At the r2SCAN level, NaBa2Cu3O6 (Fmmm) shows a Ba 5p electron count per atom (filled states) of 5.9, an occupied Ba 5p band centre relative to the VBM of -11.81 eV, a Cu 3d electron count per atom (filled states) of 9.2, an occupied Cu 3d band centre relative to the VBM of -3.41 eV, an O 2p electron count per atom (filled states) of 5.2 and an occupied O 2p band centre relative to the VBM of -3.11 eV.

At the r2SCAN level, V3SiC2 (P63/mmc) shows a V 3d electron count per atom (filled states) of 3.9, a DOS-weighted average of E − E_F over occupied V 3d states of -3.34 eV, a Si 3p electron count per atom (filled states) of 2.8, a DOS-weighted average of E − E_F over occupied Si 3p states of -4.34 eV, a C 2p electron count per atom (filled states) of 3.3 and a DOS-weighted average of E − E_F over occupied C 2p states of -4.86 eV.